NaAgS₂O₃·H₂O [Pc] by r2SCAN meta-GGA => energy above hull 47 meV/atom, cohesive energy 3.76 eV/atom, density 3.19 g/cm³
KNaWCl₆ [P3̄1c] by r2SCAN+U+rVV10 => energy above hull 38 meV/atom, density 2.99 g/cm³
Ba₄La₂Cu₂O₉ [P4̄n2] by r2SCAN+U => energy above hull 0.0 meV/atom, density 6.44 g/cm³
RbMnIO₆ [P312] by r2SCAN meta-GGA => energy above hull 0.0 meV/atom, cohesive energy 3.72 eV/atom, density 4.29 g/cm³, formation energy with spin-orbit coupling -1.230 eV/atom
CuGeON [Pmc2₁] by r2SCAN meta-GGA => energy above hull 102 meV/atom, cohesive energy 4.48 eV/atom, density 5.23 g/cm³
Cs₂Hg₃Br₈ [C2/m] by r2SCAN+rVV10 => energy above hull 43 meV/atom, cohesive energy 2.20 eV/atom, density 4.94 g/cm³, formation energy with spin-orbit coupling -0.993 eV/atom
Ba2PaWO6 [Fm-3m] by r2SCAN+U => energy above hull 78 meV/atom, density 8.31 g/cm³
Rb3AsO4 [Pnma] by r2SCAN meta-GGA => energy above hull 0.0 meV/atom, cohesive energy 3.92 eV/atom, density 4.02 g/cm³
RbK₂Bi [Fm3̄m] by r2SCAN+rVV10 => energy above hull 0.0 meV/atom, cohesive energy 1.83 eV/atom, density 3.89 g/cm³, formation energy with spin-orbit coupling -0.506 eV/atom
Ce₂H₂IBr₃ [P3m1] by r2SCAN+rVV10 => energy above hull 1 meV/atom, cohesive energy 4.07 eV/atom, density 5.24 g/cm³, formation energy with spin-orbit coupling -1.654 eV/atom
ZnTa₂O₆ (zinc tantalate) [C2/m] by r2SCAN meta-GGA => energy above hull 78 meV/atom, cohesive energy 6.54 eV/atom, density 7.90 g/cm³, formation energy with spin-orbit coupling -2.712 eV/atom
Tl₂MgPu₃O₁₂ [P1̄] by r2SCAN+U => energy above hull 200 meV/atom, density 7.24 g/cm³
Rb₃K₂IO₆ [C2/m] by r2SCAN meta-GGA => energy above hull 1 meV/atom, cohesive energy 3.18 eV/atom, density 4.20 g/cm³, formation energy with spin-orbit coupling -1.321 eV/atom
PbEu(OH)2Br2 [Cm] by r2SCAN meta-GGA => energy above hull 0.0 meV/atom, cohesive energy 3.92 eV/atom, density 5.98 g/cm³, formation energy with spin-orbit coupling -1.627 eV/atom
Li₂HfS₃ [C2/c] by r2SCAN meta-GGA => energy above hull 22 meV/atom, cohesive energy 4.78 eV/atom, density 4.55 g/cm³, formation energy with spin-orbit coupling -1.715 eV/atom
Cs2PdTeS [Imm2] by r2SCAN+rVV10 => energy above hull 31 meV/atom, cohesive energy 3.32 eV/atom, density 5.32 g/cm³, formation energy with spin-orbit coupling -1.001 eV/atom